α-Rb2Te in Pnma, No. 62 by r²SCAN -> conventional cell volume 559.4 Å³, number of atoms in the cell 12
InSiTe3 in P-31m, No. 162 by PET-OMat-S+D3(BJ) (machine-learned potential) -> cell volume V 305.9 Å³, number of atoms in the cell 10
Nb2AlN in R-3m by SevenNet-0 (machine-learned potential) (remark: doubtful: it relaxed to a cell whose proportions differ from the given one's by over 8%) -> volume of the unit cell (hexagonal axes, 12 atoms) 173.7 Å³
ordered Ba0.5Ca0.5NbO3 in P4/mmm, No. 123 by MACE-MPA-0 (machine-learned potential) -> unit cell volume (10 atoms) 137.1 Å³
ScNi2Ga2 in I4/mmm by r²SCAN -> cell volume V 296.8 Å³, number of formula units Z 4
HfIr3 in Pm-3m by HSE06 -> volume of the conventional unit cell 60.74 Å³, number of atoms in the cell 4, volume per atom 15.18 Å³
WTe2 in R3m, No. 160 by rev-vdW-DF2 -> cell volume V (hexagonal axes) 232.5 Å³, number of atoms in the cell 9
Na6S5O in P31m, No. 157 by PET-OMAD-S (machine-learned potential) -> unit-cell volume (Z = 1) 248.9 Å³, volume per atom 20.74 Å³
Ca2GaAlO5 in Ima2 by r²SCAN -> unit cell volume (Z = 4) 424.4 Å³
Ta2BP in P63/mmc, No. 194 by PBEsol -> unit cell volume (Z = 2) 109.8 Å³
zinc-blende AlAs by PBEsol -> unit cell volume (Z = 4) 182.7 Å³
Y3PdAg2In3 in P-6m2, No. 187 by r²SCAN -> unit cell volume 207.6 Å³, number of atoms in the cell 9
CaMgCu in I4mm, No. 107 by HSE06 -> conventional cell volume (6 atoms) 138.8 Å³
LiBeP in P4/nmm, No. 129 by PET-OMat-S (machine-learned potential) -> unit-cell volume 77.99 Å³, number of atoms in the cell 6
Mo3Ni in Cmmm, No. 65 by r²SCAN -> unit-cell volume (8 atoms) 114.8 Å³
TaSbS5 in Pm, No. 6 by PBE -> unit cell volume 255.0 Å³, number of formula units Z 1, volume per atom 36.43 Å³
Ba3CaSi2 in P21/m, No. 11 by PBE -> volume of the conventional unit cell 428.4 Å³, number of formula units Z 2
MnRuSb6 in C2/m, No. 12 by r²SCAN -> unit cell volume (Z = 4) 834.2 Å³
rock-salt ZnO by PBE -> conventional cell volume 81.15 Å³, number of formula units Z 4, volume per atom 10.14 Å³
HfTa5N6 in P-6m2, No. 187 by MACE-MPA-0 (machine-learned potential) -> unit cell volume 130.4 Å³, number of atoms in the cell 12
Ta2Ag in P-3m1, No. 164 by LDA -> volume of the conventional unit cell (Z = 1) 51.11 Å³
Fe2PtNi in Pmmm, No. 47 by PBEsol -> unit cell volume 48.65 Å³, number of formula units Z 1
AgIn in Pm-3m, No. 221 by PET-OMAD-S (machine-learned potential) -> conventional cell volume (Z = 1) 40.17 Å³
BaCrIr5P2 in P4/mmm, No. 123 by r²SCAN -> unit-cell volume 153.0 Å³, number of atoms in the cell 9
Co2Ni3Pt3Al4 in Pm, No. 6 by EAM (force field) (remark: doubtful: it relaxed to a cell whose proportions differ from the given one's by over 8%) -> conventional cell volume 161.5 Å³, number of atoms in the cell 12
Tl3U2PuSe6 in C2/m, No. 12 by r²SCAN+rVV10 -> unit cell volume 717.4 Å³, number of atoms in the cell 24
ordered W0.5Mo0.5Te0.5Se1.5 in Pm, No. 6 by r²SCAN+rVV10 -> volume of the unit cell 264.3 Å³, number of atoms in the cell 12, volume per atom 22.02 Å³
TaAl in P4/mmm by vdW-DF -> unit cell volume 34.53 Å³, number of formula units Z 1, volume per atom 17.27 Å³
MgLa2P2 in P4/mbm, No. 127 by SevenNet-l3i5 (machine-learned potential) -> unit-cell volume 245.2 Å³, number of formula units Z 2, volume per atom 24.52 Å³
UOsPN in P4/nmm, No. 129 by r²SCAN -> volume of the conventional unit cell 124.2 Å³, number of atoms in the cell 8
BaAl2Te4 in P4/nbm, No. 125 by HISS -> unit cell volume (Z = 2) 497.3 Å³
RhSn2 in Fm-3m, No. 225 by HSE12s -> conventional cell volume 250.9 Å³, number of atoms in the cell 12